Computed values

crystal; space group; system; method; remark; result
tetragonal GaO; #92; Cl(O); r2SCAN with HSE06 band edges; -; "transition level above valence band (+1/-1) 3.08 eV; transition level below conduction band (+1/-1) 1.79 eV"
Ta4NiCu3Al4; Amm2; at 10 GPa; DFT-r2SCAN; -; volume 14 Å³ per atom
tetragonal CaZnSbF(101) slab; #129; terminated by Ca over ZnF; DFT-r2SCAN; -; surface energy 0.5 J/m²
two-layer pseudowollastonite (CaSiO3); C2/c; electrons; r2SCAN + SOC; -; "Seebeck coefficient at 900 K (doping 1e+18 per cm³) -544 μV/K; Seebeck coefficient at 900 K (doping 1e+19 per cm³) -347 μV/K; Seebeck coefficient at 900 K (doping 1e+20 per cm³) -164 μV/K"
orthorhombic Nb4CN3; #42; -; rev-vdW-DF2; doubtful: it includes the strain energy of another functional's geometry; formation energy -1.1 eV per atom
tetragonal Ca2Ni3AuGe4; #115; -; DFT-r2SCAN; -; "interband ε2 (0.5 eV) 85; interband ε2 (0.75 eV) 49; interband ε2 (1 eV) 29; interband ε2 (1.25 eV) 22; interband ε2 (1.5 eV) 18; interband ε2 (2 eV) 11"
monoclinic ZnIn6Sn; #12; -; DFT-r2SCAN; -; "absorption of a small sphere in water (400 to 700 nm) 3.7 μm²/μm³; absorption of a small sphere in water (700 to 1350 nm) 1.3 μm²/μm³"
cubic Sr12Pd6In; #204; -; DFT-r2SCAN; -; "electrons per atom (filled shells, Pd 4d) 9.7; band centre from the Fermi level (filled shells, Pd 4d) -2.79 eV; electrons per atom (filled shells, In 5s) 1.7; band centre from the Fermi level (filled shells, In 5s) -4.96 eV; electrons per atom (filled shells, In 5p) 3.4; band centre from the Fermi level (filled shells, In 5p) -0.91 eV"
cubic LiMnGe; #216; -; DFT-r2SCAN; -; formation energy -0.2 eV per atom
TlSrMnCl6; P-3; -; DFT-HSE06; -; sizes of the largest moments within atomic spheres (Mn) 4.37 μB
bilayer NbOBr2; -; -; r2SCAN+rVV10; this method failed a lab check: normal stiffness; normal stiffness 40.7 GPa/nm
thortveitite-type Mn2As2O7(010) slab; -; terminated by Mn over 2 O; r2SCAN+U; -; surface energy 0.8 J/m²
trigonal CuRhF6; #163; -; DFT-r2SCAN; -; "shear modulus 41.4 GPa; Young's modulus 105 GPa; Poisson ratio 0.26; density 5.19 g/cm³; hydrostatic bulk modulus 72.6 GPa; universal anisotropy index 0.51"
Cu2CoSiO5; C2/m; -; DFT-HSE06; -; calculated band gap 3.4 eV
rhombohedral TlPF6; #148; in the TlAsF6 lattice; DD-RSH-CAM; -; calculated smallest direct gap 9.927 eV
cubic MnRuRhGe; #216; (001) in-plane biaxial strain of -3%, no out-of-plane cell relaxation; DFT-PBEsol; -; "orbital moment of the most magnetic element 0.031 μB; energy relative to the unstrained cell 42.82 meV/atom; mean in-plane stress, positive in tension -18.41 GPa"
GaSbO4; P21/c; -; DFT-r2SCAN; -; "hole mass (at 8° from [10−1]) 1.3 m_e; hole mass (along b) 1.6 m_e; hole mass (at 8° from [101]) 2.1 m_e"
monoclinic K2Zn3RhF12; #12; -; DFT-HSE06; -; sizes of the largest moments within atomic spheres (Rh) 0.62 μB
tetragonal ScMgCu4In2; #123; -; DFT-r2SCAN; -; "mean Bader basin volume (Sc) 10.9 Å³; mean Bader basin volume (Mg) 5.8 Å³; mean Bader basin volume (Cu) 17.4 Å³; mean Bader basin volume (In) 20.6 Å³"
hexagonal MnGa2Al6; #189; -; DFT-r2SCAN; -; "width of hyperbolic range 0.00 eV; mean interband ε2 from 800 to 2500 nm 71"
BaZrO3; R-3c; holes; r2SCAN + SOC; -; "Seebeck coefficient at 900 K (doping 1e+18 per cm³) 853 μV/K; Seebeck coefficient at 900 K (doping 1e+19 per cm³) 655 μV/K; Seebeck coefficient at 900 K (doping 1e+20 per cm³) 456 μV/K; Seebeck coefficient at 900 K (doping 1e+21 per cm³) 258 μV/K"
monoclinic SrLa2MoO7; #14; -; DFT-HSE06; -; volume 14 Å³ per atom
NaYCdF6; P3; -; DFT-r2SCAN; -; formation energy -3.5 eV per atom
rhombohedral HgNiF6; #148; -; r2SCAN+U; -; "shear modulus 14.5 GPa; Young's modulus 38.5 GPa; Poisson ratio 0.33; density 6.16 g/cm³; hydrostatic bulk modulus 36.9 GPa; universal anisotropy index 7.6"